Calculated properties

At the r2SCAN+rVV10 level, Sr<sub>3</sub>Fe<sub>3</sub>SbSi<sub>2</sub>O<sub>14</sub> (space group P321) shows a quadrupole coupling of ¹²¹Sb of 1.31 mm/s.